Simulation summary

monoclinic Ca3PuN4 (space group C2/m)
functional: DFT (r2SCAN)
volume: 14.6 Å³ per atom

Y2C (diyttrium carbide), film with its surfaces parallel to the (11-20) planes, thickness of about 7 Å, with substitution of the outermost Y by Sc
functional: DFT-PBEsol
density of states within about 0.2 eV of the Fermi level: 1.052 states/eV per atom

tetragonal AgCd2AlTe4 (space group I-42m)
functional: DFT (r2SCAN)
density: 5.48 g/cm³
energy above competing phases: 1 meV/atom
cohesive energy: 2.71 eV/atom

orthorhombic Y3Ni4P4 (space group Immm)
functional: DFT (r2SCAN)
calculated band gap: 0.00 eV

rhombohedral Ga3Al4P6As (space group R3m)
functional: MACE-MPA-0 (machine-learned potential)
bulk modulus: 87 GPa

monoclinic Sc3CBr3 (space group P2_1/m)
functional: DFT (r2SCAN)
volume: 21.2 Å³ per atom

monoclinic Pt3GeSe5 (space group Cm)
functional: r2SCAN+rVV10
density: 9.46 g/cm³
energy above competing phases: 81 meV/atom
cohesive energy: 4.41 eV/atom
states at Fermi level: 0.13 per eV per atom

hexagonal Sc7Rh3 (space group P6_3mc)
functional: DFT (r2SCAN)
magnetisation: 0.017 T
spin polarisation at Fermi level: 0.0 %

monoclinic TaWRh4Ni2 (space group C2)
functional: PET-OMat-S (machine-learned potential)
highest zone-centre vibration of the computed cell: 269.4 cm⁻¹
energy relative to the Amm2 order: 1.682 meV/atom

trigonal BiSnSbO6 (space group P-31c), Zr_Bi, defect formation energy minimized over growth conditions
functional: r2SCAN with HSE06 band edges
formation energy with Fermi level in mid gap: 1.16 eV

orthorhombic Th2Ir5B4 (space group Fmmm)
functional: DFT (r2SCAN)
bulk modulus: 241 GPa

rhombohedral La2FeAlO6(10-11) (space group R-3), top layer O, then a half layer of Al and LaO
functional: r2SCAN+U
filled surface states above valence top: 0.41 eV
tensile surface stress averaged over directions: -0.2 N/m

MgCu2GeTe2Se2 (space group Fmm2)
functional: PET-OMAD-S (machine-learned potential)
shear modulus (Hill average): 19.46 GPa
Young's modulus (Hill average): 52.14 GPa
highest zone-centre vibration of the computed cell: 263.5 cm⁻¹
energy of mixing from MgCu2GeSe4 and MgCu2GeTe4 in the I-42m structure: 13.01 meV/atom
Poisson's ratio (Hill average): 0.340
longitudinal speed of sound in a polycrystal: 3.891 km/s

tetragonal ordered W0.5Mo0.5Pt (space group P4/mmm), constrained to the WMoRh2 lattice
functional: PBEsol+DMFT
largest lasting moment of a d shell in the paramagnet: 0.154 μB
largest instantaneous moment of a d shell: 1.766 μB
mass enhancement of the quasiparticles: 1.068

orthorhombic CoNiB2 (space group Amm2)
functional: DFT (r2SCAN)
interband ε2 (0.5 eV): 69
interband ε2 (0.75 eV): 37
interband ε2 (1 eV): 22
interband ε2 (1.25 eV): 20
interband ε2 (1.5 eV): 23
interband ε2 (2 eV): 24

triclinic C20H14F2O3 (space group P-1)
functional: r2SCAN+rVV10 shifted to the HSE06 gap
refractive index at long wavelengths: 1.79
electronic permittivity: 3.19
refractive index at 589 nm: 1.84
birefringence at long wavelengths: 0.278
birefringence at 589 nm: 0.325
Abbe number: 18

cubic Ba2GaTaO6 (space group Fm-3m)
functional: DSH
calculated band gap: 6.40 eV

a-Te-As-Ge (31 at.% As and 22 at.% Ge, balance Te)
functional: r2SCAN+rVV10
remark: a learned potential made the glass
density: 5.27 g/cm³

tetragonal Ag2HgSnS4 (space group I-42m), V_Hg^0, Hg-rich conditions
functional: r2SCAN+rVV10
unrelaxed formation energy: 2.24 eV
change of net moment: 0.0 μB

tetragonal IrPd12Pt3 (space group P4/mmm)
functional: DFT (r2SCAN)
sizes of spin moments (with spin-orbit coupling, Ir): 0.17 μB
sizes of spin moments (with spin-orbit coupling, Pd): 0.12 μB
sizes of spin moments (with spin-orbit coupling, Pt): 0.13 μB
net spin moment (with spin-orbit coupling): 1.87 μB per formula unit

orthorhombic Na3Li3TePo2 (space group Imm2)
functional: TASK
remark: doubtful
hole mass (harmonic mean over directions): 0.721 m_e

orthorhombic Ba3NbP3O(011) (space group Pnma), top layer BaP, then BaP and NbO
functional: r2SCAN+rVV10
outer atoms move out from slab middle (P): -0.03 Å
outer atoms move out from slab middle (Ba): -0.03 Å

ScO2 (space group C2/m)
functional: HSE06, on the structure from r2SCAN
electronic permittivity in HSE06: 4.09

rhombohedral CaBi2Se4 (space group R-3m), for T = 300 K
functional: r2SCAN+rVV10
lattice thermal conductivity within one 100 nm grain (a): 2.3 W/(m K)
lattice thermal conductivity within one 100 nm grain (b): 2.3 W/(m K)
lattice thermal conductivity within one 100 nm grain (c): 0.47 W/(m K)

CaNiCoO(PO4)2 (space group Pm)
functional: r2SCAN+U
hole mass (along b): 2.0 m_e

MoMnAs (space group P-43m)
functional: AM05
remark: doubtful: it includes the strain energy of another functional's geometry
energy relative to the F-43m order: 255.4 meV/atom

monoclinic Ba3CoMn2O9 (space group C2/m)
functional: r2SCAN with spin–orbit coupling
orbital moments (spins along [0.82 0 1], Co): 0.042 μB
orbital moments (spins along [0.82 0 1], Mn): -0.017 μB
orbital moments (spins along b, Co): 0.037 μB
orbital moments (spins along b, Mn): -0.015 μB

orthorhombic AlB2PAs2 (space group Imm2)
functional: PET-MAD-S 1.6 (machine-learned potential)
lowest optical phonon at the zone centre (negative if imaginary): 149.3 cm⁻¹
mean lattice thermal conductivity at 300 K: 101.4 W/(m K)
mean lattice thermal conductivity at 300 K with a single isotope of each element: 102.3 W/(m K)

cubic K6EuBr8 (space group Fm-3m)
functional: r2SCAN+rVV10 shifted to the HSE06 gap
onset of direct absorption at 10 per μm: 7.65 eV
direct absorption at 589 nm: 0.00 per μm
efficiency of an ideal solar cell 0.5 μm thick by direct absorption: 0.3 %

orthorhombic V4P2N (space group Pbam)
functional: DFT (r2SCAN)
mean Bader charge (V): 1.11 e
mean Bader charge (P): -1.35 e
mean Bader charge (N): -1.76 e

amorphous Ge10Sb10Si7S73
functional: r2SCAN+D3
remark: a learned potential made the glass
calculated gap without tail states: 2.23 eV

tetragonal Ag2MgSnS4 (space group I-4), Li_Mg
functional: r2SCAN with HSE06 band edges
unpaired electrons (charge 0): 1
unpaired electrons (charge -1): 0.00